C2/c MgGeO<sub>3</sub>(110)/P4<sub>2</sub>/nmc ZrO<sub>2</sub>(001) interface; r²SCAN+rVV10; work of interfacial separation: 1.46 J/m2; shortest interatomic distance across the interface: 1.89 Å; interface dipole: -0.00896 eV
Fm-3m Au(100)/Imma SiB<sub>3</sub>(010) interface; r²SCAN+rVV10 (remark: this method failed a lab check: work of separation); work of interfacial separation: 2.97 J/m2
Pm-3m LaPd<sub>3</sub>(111)/P6<sub>3</sub>/mmc Ti<sub>2</sub>AlN(0001) interface; r²SCAN+rVV10; work of interfacial separation: 3.86 J/m2; shortest interatomic distance across the interface: 2.74 Å; junction contact potential: -1.20 eV
Fm-3m ScSe(100)/Pnma SrRuO<sub>3</sub>(010) interface; r²SCAN+rVV10; work of interfacial separation: 4.66 J/m2; shortest interatomic distance across the interface: 1.98 Å; junction contact potential: -1.81 eV